First-principles data

AcScB$_2$O$_6$ (space group R$\bar{3}$) by r2SCAN meta-GGA → compression modulus 135 GPa
BePd$_2$ (space group I4/mmm) by r2SCAN meta-GGA → compression modulus 183 GPa
CoFeB (space group Pmma) by r2SCAN meta-GGA → plasma frequency ω$_p$ 3.41 eV, v$_F$,rms 2.95 ×10⁵ m/s, product of electrical resistivity ρ and carrier mean free path λ 15.7 ×10⁻¹⁶ Ω m², ħω_p,min 2.89 eV, maximum plasma frequency 4.00 eV, ρ$_{0λ}$ along the best axis 10.7 ×10⁻¹⁶ Ω m²
CoBaF$_4$ (space group I4/mcm) by r2SCAN+U → modulus of the cobalt nuclear quadrupole coupling e²Qq/h 57.0 MHz, Co NQR frequency ν$_{NQR}$ (highest line) 11.2 MHz, F-site V$_{zz}$ 5.90 ×10²¹ V/m², asymmetry parameter of the electric field gradient at F 0.32
TaK$_2$RbSe$_4$ (space group I$\bar{4}$2m) by N12 → hole eff. mass (directional harmonic avg.) 1.420 m₀, highest phonon frequency at q = 0 for the cell used in the calculation 270.9 cm-1
Al$_6$ZnAg (space group Amm2) by r2SCAN meta-GGA → ε$_1$ at 633 nm -35, imaginary part of the dielectric constant at a wavelength of 633 nm 28
La$_6$Ge$_2$SbSe$_3$ (space group C2/m) by r2SCAN+rVV10 → Im ε$_{inter}$ at ħω = 0.5 eV 0.76, Im ε$_{inter}$ at ħω = 0.75 eV 2.9, Im ε$_{inter}$ at ħω = 1 eV 6.8, Im ε$_{inter}$ at ħω = 1.25 eV 8.8, Im ε$_{inter}$ at ħω = 1.5 eV 9.2, Im ε$_{inter}$ at ħω = 2 eV 7.0
Y$_3$Sr$_2$Te$_6$ (space group C2/m) by r2SCAN+rVV10 → C11 75.2 GPa, C12 19.6 GPa, C13 26.5 GPa, C22 75.2 GPa, C23 26.3 GPa, C33 59.8 GPa
CaRbPO$_4$ (space group P2$_1$/m) by r2SCAN meta-GGA → distance to the convex hull 0.0 meV/atom, cohesion energy 5.36 eV/atom, crystal density 3.28 g cm⁻³
La2CuZn3Ga4 (space group P-4m2) by r2SCAN meta-GGA → reflectivity at 450 nm 54 %, reflectivity at 550 nm 55 %, reflectivity at 633 nm 56 %, reflectivity at 650 nm 56 %
Au$_3$AgLa$_4$ (space group Pm) by r2SCAN meta-GGA → shear elastic modulus 17.3 GPa, modulus of elasticity 47.7 GPa, negative ratio of transverse to axial strain 0.38, crystal density 9.35 g cm⁻³, bulk modulus (K) 66.0 GPa, universal anisotropy 0.50
(213)-oriented BiAuNa$_4$ surface (space group I4$_1$/amd) by r2SCAN meta-GGA → surface energy σ 0.27 J/m²